Computed values

Crystal; Symmetry; Functional; Result
MoZr3O8; C222, No. 21; LDA; "N(E) within ~0.4 eV of EF 0.304 states/eV per atom; spin polarization near the Fermi level 82.14 %; largest on-site spin moment 1.456 Bohr magnetons"
YAuO; P4/nmm, No. 129; MACE-MPA-0 (machine-learned potential); incompressibility 96 GPa